{"formula": "HZO", "sg": "P-4m2, #115", "xc": "GGA-PBE", "unit cell volume [Å³]": 68.32, "number of atoms in the cell": 6, "volume per atom [Å³]": 11.39}
{"formula": "ThRh", "sg": "Cmcm, #63", "xc": "r2SCAN meta-GGA", "cell volume V [Å³]": 185.6, "number of formula units Z": 4}
{"formula": "rock-salt gallium telluride", "sg": "Fm-3m, #225", "xc": "r2SCAN meta-GGA", "unit cell volume (8 atoms) [Å³]": 201.1, "volume per atom [Å³]": 25.14}
{"formula": "KNa2NiSn3", "sg": "Cmcm", "xc": "r2SCAN+rVV10", "cell volume (28 atoms) [Å³]": 805.3}
{"formula": "Li2CaUTe4", "sg": "P2/m", "xc": "r2SCAN+rVV10", "unit cell volume [Å³]": 232.6, "number of atoms in the cell": 8}
{"formula": "Cs10Ag5MnTa4Te20", "sg": "C2/c, #15", "xc": "r2SCAN+rVV10", "unit cell volume [Å³]": 6365, "number of atoms in the cell": 160}
{"formula": "silica", "sg": "P6_222, #180", "xc": "MACE-MPA-0 (machine-learned potential)", "volume of the conventional unit cell (9 atoms) [Å³]": 125.9, "volume per atom [Å³]": 13.98}
{"formula": "YGaN2", "sg": "P4/mmm, #123", "xc": "GGA-PBEsol", "volume of the unit cell [Å³]": 49.74, "number of atoms in the cell": 4}
{"formula": "Sc2NAs", "sg": "R-3m, #166", "xc": "GGA-PBEsol", "conventional cell volume (hexagonal axes, Z = 3) [Å³]": 179.4}
{"formula": "NaZn2GaO4", "sg": "I-42m, #121", "xc": "PBEsol+U", "unit cell volume (16 atoms) [Å³]": 186.6}
{"formula": "Se4S5", "sg": "C2, #5", "xc": "r2SCAN+rVV10", "unit-cell volume [Å³]": 461.9, "number of atoms in the cell": 18}
{"formula": "rock-salt barium oxide", "xc": "r2SCAN meta-GGA", "volume of the unit cell (Z = 4) [Å³]": 170.5}